DFT results

Bi2CsClF6 [#58]; r2SCAN+rVV10; magnetic moment 0.00 Bohr magnetons per atom
orthorhombic CaCl2 [Pnnm]; DFT (PBE); bulk elastic modulus 22 GPa